Computed values

Within r²SCAN, FePd9Sn2 (P4/mmm) is found to have a C11 of 218 GPa, a C12 of 151 GPa, a C13 of 148 GPa, a C33 of 219 GPa, a C44 of 78.8 GPa and a C66 of 76.3 GPa. Within r²SCAN, the (100) face of gallium selenide (Pnnm) (remark: perhaps lowered by a distortion) is found to have a surface energy per unit area of 0.32 J/m2. Within r²SCAN, GdURu2 (P4/mmm) is found to have a magnetisation μ_0M of 1.23 T and a spin polarisation at the Fermi level of 27 %. Within r2SCAN+U, NiPt3O6 (Cmmm) is found to have a B_0 of 222 GPa. LaCu3O4 (Pm-3n) was studied in r²SCAN, where its magnetic moment equals 0.00 μ_B/atom. Within r2SCANh, In6Al2P5As3 (Cm) is found to have a calculated lowest direct bandgap of 1.583 eV. amorphous 78Al2O3·22Y2O3 was studied in r2SCAN+rVV10 (remark: a learned potential made the glass; this method failed its lab check; its conductivities tend to be low), where its Allen–Feldman (AF) thermal conductivity at room temperature equals 1.16 W m-1 K-1 and its thermal diffusivity D at room temperature equals 0.492 mm²/s. Within r2SCAN+U shifted to the HSE06 gap, CsRbUCl6 (P-31c) is found to have a RI at 589 nm (polarization ⊥ c) of 1.64 and an index of refraction for c-polarized light (589 nm) of 1.62. Sc3ZrIr (C2/m) was studied in r²SCAN, where its number of electrons per f.u. not assigned to any atom equals 0.08. Within GGA-PBEsol, Mg2Hg2S3Se (R3m) (-2% (11-20) biaxial strain) is found to have a lowest optical phonon frequency at Γ (imaginary shown as negative) of 18.19 cm-1. MgMnO2 (P21/m) was studied in HSEsol, where its calculated E_g equals 3.71 eV. Within r2SCAN+rVV10, LaAgSnSe3 (Cmcm) is found to have a calculated smallest direct gap including spin–orbit coupling (SOC) of 1.73 eV. Cl on O's site in rock-salt CaO (Fm-3m) (in the growth that favours it most) was studied in r2SCAN with HSE06 band edges (remark: further charges may be stable), where its defect formation energy at mid-gap equals 0.21 eV. amorphous Hf60Ti40 oxide was studied in r2SCAN+rVV10 (remark: a learned potential made the glass), where its density ρ equals 7.34 g/cm3. Within r²SCAN, the (310) surface of Co3SnB (Pm-3m) is found to have an electron work function of 4.66 eV. Ru2Pt3 (R-3m) was studied in MACE-MPA-0 (machine-learned potential), where its atomic volume equals 15.0 Å³/atom. The F_O defect in strontium orthogermanate (P21/c) (4e (0.14, 0.17, 0.14)) was studied in HSE, where its transition level ε(1+/1-) measured from the VBM equals 3.92 eV and its transition level ε(1+/1-) measured down from the CBM equals 1.60 eV. F on O's site in MgTi2O2(PO4)2 (P21/c) (site 4e at 0.23 0.16 1.0) was studied in r2SCAN with HSE06 band edges (remark: further charges may be stable; Its formation energy is below zero at every Fermi level, so either the crystal takes up this defect in bulk, or a competing phase that would limit it isn't listed), where its unpaired electron count at charge +1 equals 0.00 and its unpaired electron count at charge 0 equals 1. Within GGA-PBEsol, CuFe2Se4 (C2/m) (remark: without LO-TO splitting) is found to have a top zone-centre optical mode of 271 cm-1. Ga4Sb3As (P-43m) was studied in r2SCAN+rVV10, where its density ρ equals 5.55 g/cm3, its E_hull (compound itself excluded from the hull) equals 24 meV atom⁻¹ and its cohesive energy per atom equals 3.19 eV/atom. Within r2SCAN+rVV10, C8H14MgN4O8 (P21/c) is found to have a calculated min. direct gap of 4.13 eV. Within r²SCAN, SrRuF5 (C2/c) is found to have a density ρ of 4.04 g/cm3. Within r²SCAN, Sr2NiIn2Sn4 (I4/mmm) is found to have an interband imaginary permittivity ε″ at 0.5 eV of 87, an interband imaginary permittivity ε″ at 0.75 eV of 40, an interband imaginary permittivity ε″ at 1 eV of 32, an interband imaginary permittivity ε″ at 1.25 eV of 38, an interband imaginary permittivity ε″ at 1.5 eV of 32 and an interband imaginary permittivity ε″ at 2 eV of 21. Within r²SCAN, Sr5BiNi2O10 (I4/mmm) is found to have a N(E_F) including spin-orbit coupling of 0.07 per eV per atom. The (001) face of BaAu2Sn2 (P4/nmm) (top layer Au, then 2 Sn) was studied in r²SCAN, where its electron work function equals 4.65 eV. Pd16SbP5 (P-1) was studied in r²SCAN, where its N(E_F) including spin-orbit coupling equals 0.39 per eV per atom. Within r2SCAN+rVV10 shifted to the HSE06 gap, Li3La2PuSe6 (C2/m) is found to have a calculated absorption threshold measured from the band-gap energy of 0.51 eV, an energy at which direct absorption first reaches 10 per micrometre of 3.66 eV, a direct absorption coefficient at 589 nm of 0.00 per μm and an ideal solar cell efficiency η (thickness L = 0.5 μm, direct absorption) of 7.7 %. Within r2SCAN + spin-orbit coupling, C5H7AgO2 (P21/c) is found to have a valence-band spin-splitting energy of 0.00 meV, a k-linear spin-splitting coefficient of the valence band of 0.00 eV Å, a spin-splitting energy ΔE (CB) of 0.00 meV and a spin-splitting coefficient α_CB of 0.00 eV Å. Within r2SCAN on a learned potential's paths, Gd migration by the vacancy mechanism in GdVO4 (I41/amd) (charge: 3, path: the easiest) is found to have a diffusion energy barrier of 2.45 eV. Within r²SCAN, CaBi4O9 (P2/c) (remark: no self-trapped carrier was found) is found to have a self-trapping energy E_ST of a hole of 0.00 eV. Within r2SCAN+rVV10 with HSE06 band edges, Sn on In's site in BaIn2Se4 (Fddd) (site 32h at 0.12 0.26 0.75) is found to have an E_ZPL (hole capture, initial charge 0) of 1.86 eV, a d_FC (hole capture, initial charge state 0) of 0.57 eV, an average phonon energy ⟨ħω⟩ for hole trapping at a defect of charge 0 of 18 meV, a lower limit of the Huang-Rhys parameter for hole capture at q = 0 of 32.1, a classical activation barrier to radiationless hole capture at a centre of charge 0 of 0.73 eV and an emission peak energy for radiative hole capture in charge state 0 of 1.29 eV. Cs4Sr3Br10 (I4/mmm) was studied in r2SCAN+rVV10, where its 5p orbital population per Cs atom (occupied states) equals 6.0, its VBM-referenced center of mass of the occupied Cs 5p partial DOS equals -6.70 eV, its 4p orbital population per Br atom (occupied states) equals 5.8 and its VBM-referenced center of mass of the occupied Br 4p partial DOS equals -0.86 eV.